Calculated properties

r²SCAN gives Gd2Cr3S12 in P-1 a V/N of 20.9 Å³/atom.
GGA-PBEsol predicts that Ni6SnAs in P4/mmm has a min. optical phonon freq. at Γ (imag. as negative) of 114.4 1/cm, a phonon resistivity ρph perpendicular to c at T = 300 K of 26.00 micro-ohm cm, a phonon resistivity ρph parallel to c at T = 300 K of 40.20 micro-ohm cm, an electron-phonon coupling parameter of 0.210 and a 300 K electron mean free path of 6.339 nm.
r2SCAN+rVV10 predicts that ZrN2I4 in P-1 has a me*[100] of 0.27 m₀ and an electron effective mass along the b axis of 44 m₀.
r2SCAN+rVV10 predicts that Ba2Ga3Bi2 in C2/m has a shear modulus G of 16.9 GPa, a Young's modulus E of 43.4 GPa, a lateral contraction ratio ν of 0.29, a crystal density of 6.88 g/cm^3, a bulk modulus −V(∂P/∂V) of 33.8 GPa and a universal elastic anisotropy index of 1.4.
r²SCAN predicts that Y2FeC2 in C2/m has a max. atomic moment of 2.01 Bohr magnetons, a magnetisation μ0M of 0.00 T, an absolute DOS spin polarization at EF of 0.00 % and a FM stabilisation energy against the most favourable competing order of -146 meV per magnetic atom.
r²SCAN gives ScIn2Al in I-4m2 a min. optical phonon freq. at Γ (imag. as negative) of 78.61 1/cm.
r²SCAN gives LaYZn2As2O2 in P4mm (T = 300 K) a median phonon group velocity (heat-carrying modes, κ_max direction) of 1.8 km s⁻¹ and a τ_median of heat carriers along the axis of largest κ of 6.7 ps.
r²SCAN predicts that CrSnO4 in P213 has a ΔEf of -1.70 eV per atom.
r2SCAN+DMFT at 600 K with a fixed double counting predicts that TiMo in Cmmm has a magnetic-ion PDOS normalized to the total DOS at the poorer DMFT gap edge (0 when the gap is absent or determined by a wide band) of 0.00 %.
r2SCAN shifted to the HSE06 gap gives K4Bi2O5 in P-1 a n∞ of 1.89, a high-frequency dielectric constant ε∞ of 3.56, a refractive index n (λ = 589 nm) of 1.95, a zero-frequency electronic birefringence Δn(0) of 0.060, a birefringence value (Δn) at λ = 589 nm of 0.073 and an Abbe no. of 17.
r2SCAN+rVV10 predicts that MgBr2 in P-3m1 (T = 300 K) has a third-order anharmonic force in classically sampled thermal configurations as a percent of the harmonic force of 21, a 100 × τ_4ph⁻¹/τ_total⁻¹ for heat-carrying modes of 9 and a percent of lattice heat conduction due to interband phonon tunneling of 2.
r²SCAN gives TlBa4Bi3O12 in C2/m a real part of the dielectric constant at a wavelength of 633 nm of 2.3 and an Im(ε) at 633 nm of 2.2.